ThGeSe (space group I4/mmm, #139)
functional: r²SCAN + SOC
remark: The undoped crystal's own electrons and holes change the coefficient by 10 μV/K or more up to 10²¹ per cm³ at 300 K, up to 10²¹ at 600 K and up to 10²¹ at 900 K, and the second set's often at heavier doping and lower temperature too. Those values hang on the overlap, and on giving electrons and holes the same relaxation time. r2SCAN can close a real gap
intrinsic a-axis conductivity per unit relaxation time (σ$_a$/τ) at T = 300 K: 310 ×10¹⁸ per Ω m s
intrinsic a-axis conductivity per unit relaxation time (σ$_a$/τ) at T = 600 K: 320 ×10¹⁸ per Ω m s
intrinsic a-axis conductivity per unit relaxation time (σ$_a$/τ) at T = 900 K: 360 ×10¹⁸ per Ω m s
σ$_{cc}$/τ at zero doping and T = 300 K: 23 ×10¹⁸ per Ω m s
σ$_{cc}$/τ at zero doping and T = 600 K: 22 ×10¹⁸ per Ω m s
σ$_{cc}$/τ at zero doping and T = 900 K: 22 ×10¹⁸ per Ω m s

DyAsS (space group Pnma, #62)
functional: hybrid DFT (HSE06)
σ$_{cc}$/τ at zero doping and T = 300 K: 3.0 ×10¹⁸ per Ω m s
σ$_{cc}$/τ at zero doping and T = 600 K: 7.8 ×10¹⁸ per Ω m s
σ$_{cc}$/τ at zero doping and T = 900 K: 12 ×10¹⁸ per Ω m s